Simulation summary

Formula  Symmetry  Theory  Result
triclinic CsPH₂Cl₈  P-1  r2SCAN+rVV10  first-neighbor distance r(H–Cl) 1.30 Å; first-neighbor distance r(P–Cl) 2.15 Å; first-neighbor distance r(Cs–Cl) 3.55 Å
PuI2Br6  C2/c  r2SCAN+rVV10  first-neighbor distance r(Pu–Br) 2.64 Å; first-neighbor distance r(I–Br) 2.70 Å
ScPd9Ga2  P4/mmm  r²SCAN  first-neighbor distance r(Pd–Ga) 2.72 Å; shortest Pd–Pd distance 2.73 Å; first-neighbor distance r(Sc–Pd) 2.78 Å
tetragonal WMnNi₂  I4/mmm  r²SCAN  shortest Ni–Ni distance 2.55 Å; first-neighbor distance r(W–Mn) 2.55 Å